1. Gd2HfO5 [No. 15], at a temperature of 600 K: r²SCAN median MFP of heat-carrying phonons 1.7 nm, median group velocity of heat-carrying phonons 1.8 km s⁻¹, median phonon scattering time for heat-carrying modes 1.0 ps
2. CuMg2(PO4)2 [No. 2], at a temperature of 300 K: r²SCAN median MFP of heat-carrying phonons 47 nm, median group velocity of heat-carrying phonons 3.3 km s⁻¹, median phonon scattering time for heat-carrying modes 12 ps
3. LiNO3 [No. 167], at a temperature of 300 K: r²SCAN median MFP of heat-carrying phonons 4.7 nm, median group velocity of heat-carrying phonons 3.2 km s⁻¹, median phonon scattering time for heat-carrying modes 1.5 ps
4. SrCoN3 [No. 12], at a temperature of 300 K: r²SCAN median MFP of heat-carrying phonons 16 nm